First-principles data

HSE06 run on Sr5Ge2P6 (Pbam), (010) surface, ending in Sr over P, from the bulk band edges finished: E_vac − E_VBM = 2.1 eV
r2SCAN run on tetragonal Hf3Se2 (No. 139) finished: phonon energy ħω below which 50% of the resistivity ρ(77 K) arises = 9.7 meV
r2SCAN+rVV10 run on orthorhombic Bi4In4Sr3 (No. 71) finished: real permittivity ε′ at 633 nm = 3.6, imaginary dielectric function ε2(633 nm) = 21
r2SCAN run on monoclinic AlAu2La2 (No. 12) finished: formation energy per atom = -0.8 eV/atom
r2SCAN with spin–orbit coupling run on monoclinic YAs3O9 (No. 9), conduction electrons finished: S (300 K, doping 1e+18 cm⁻³) = -434 uV/K, S (300 K, doping 1e+19 cm⁻³) = -241 uV/K, S (300 K, doping 1e+20 cm⁻³) = -84 uV/K
r2SCAN run on Cu3CrO6 (R-3) (remark: without LO-TO splitting) finished: highest Γ-point phonon frequency = 625 cm⁻¹
r2SCAN run on rhombohedral Sn2Rh3Mg2 (No. 166) finished: real permittivity ε′ at 633 nm = -4.8, imaginary dielectric function ε2(633 nm) = 16
r2SCAN+rVV10 run on rhombohedral RhTl2Cl6 (No. 148) finished: thallium electric field gradient (Vzz) = 1.90 ×10²¹ V/m², asymmetry parameter of the electric field gradient at Tl = 0.00, rhodium electric field gradient (Vzz) = -1.02 ×10²¹ V/m², asymmetry parameter of the electric field gradient at Rh = 0.00, chlorine electric field gradient (Vzz) = 17.2 ×10²¹ V/m², asymmetry parameter of the electric field gradient at Cl = 0.04
HSE06 run on RbAg3Te2 (C2/m) finished: computed minimum direct band gap = 0.987 eV
r2SCAN+rVV10 run on monoclinic Ba6P3S (No. 14) finished: average Bader charge of Ba = 1.21 e, average Bader charge of P = -1.92 e, average Bader charge of S = -1.51 e
r2SCAN run on hexagonal Sc2O3 (scandium oxide) (No. 185) finished: crystal density = 3.82 g/cm3, energy of cohesion = 7.05 eV/atom [experimental value: Sc2O3 (Ia-3): density 3.864 g/cm³ (powder, given as specific gravity), cohesive energy 7.07 eV per atom (heats of formation)]
PBEsol run on orthorhombic CuMnZr2 (No. 71), +1.5% isotropic strain within the (001) plane finished: V/N = 16 Å³/atom
r2SCAN run on orthorhombic TiGe (No. 63) finished: free-carrier plasma frequency = 2.8 eV, root-mean-square Fermi velocity = 0.33 ×10⁶ m/s, logarithmic average phonon frequency ω_log = 20 meV, Allen–Dynes root-mean-square phonon frequency ω2 = 24 meV, EPC constant λ × second moment of the phonon energy ⟨ω²⟩ = 180 meV², λ-weighted median phonon energy = 20 meV
r2SCAN+rVV10 run on PdSe2 on MoSe2 finished: adhesion energy = 16.15 meV Å⁻², interlayer spacing = 3.354 angstrom, interface dipole = 0.029 eV
r2SCAN+rVV10 run on trigonal Mo2WSe6 (No. 156) finished: distance between the nearest molybdenum and selenium atoms = 2.53 angstrom, distance between the nearest tungsten and selenium atoms = 2.53 angstrom
r2SCAN+rVV10 run on IGO glass (In:Ga = 55:45) (remark: a learned potential made the glass; this method failed its lab check; its conductivities tend to be low) finished: thermal conductivity (Allen-Feldman, 100 K) = 0.458 W/(m K), thermal conductivity (Allen-Feldman, 150 K) = 0.606 W/(m K), thermal conductivity (Allen-Feldman, 200 K) = 0.706 W/(m K), thermal conductivity (Allen-Feldman, 250 K) = 0.776 W/(m K), thermal conductivity (Allen-Feldman, 400 K) = 0.882 W/(m K), thermal conductivity (Allen-Feldman, 500 K) = 0.914 W/(m K)
PBEsol run on tetragonal Cs2TeCl4I2 (No. 139), P = 1.5 GPa (remark: without LO-TO splitting) finished: highest Γ-point phonon frequency = 268 cm⁻¹
r2SCAN and r2SCAN+rVV10 run on tetragonal Cu2HgI4 (copper(I) tetraiodomercurate(II)) (No. 111) finished: highest longitudinal-optic (LO) polar mode frequency = 144 cm⁻¹
r2SCAN run on A15 Nb3Si (No. 223) finished: DOS at EF = 1.30 per eV per atom
r2SCAN run on monoclinic Zr2MgS4 (No. 10) finished: unscreened Drude ħω_p = 3.57 eV, minimum unscreened plasma energy over polarizations = 1.17 eV, ħω of the lowest plasmon = 1.88 eV, spectral width of the transmission window above the plasmon = 0.50 eV, solar absorptance αs (opaque) = 58 %, luminous transmittance of a 10 nm thick film = 85 %
r2SCAN run on monoclinic Zn3SeS2 (No. 9) finished: formation energy per atom = -0.9 eV/atom
HSE06 run on TaRu3 (P63/mmc) finished: V/N = 14 Å³/atom
PBEsol run on tetragonal Si3C (No. 115) (remark: doubtful) finished: unscreened plasma frequency along c = 1.714 eV, ρ0 × λ (∥ c) = 81.92 10⁻¹⁶ Ω m²
PET-OMat-S (machine-learned potential) run on MnCrB8 (P2/m) finished: bulk modulus K = 263 GPa